Calculated properties

formula  space group  functional  result
LiKN2H4S2O6  P21  r2SCAN  elastic constant C11 38.3 GPa; elastic constant C12 16.9 GPa; elastic constant C13 14.9 GPa; elastic constant C22 46.1 GPa; elastic constant C23 18.6 GPa; elastic constant C33 38.4 GPa
MoV3S8  Cm  r2SCAN+rVV10  elastic constant C44 70.4 GPa; elastic constant C55 14.9 GPa; elastic constant C66 13.5 GPa; elastic constant C15 0.6 GPa; elastic constant C25 -0.1 GPa; elastic constant C35 -14.9 GPa